Simulation summary

Calculations on TaMoCo6 intermetallic in P-6m2 with DFT (PBEsol) yield a volume of the conventional unit cell (Z = 1) of 90.40 Å³.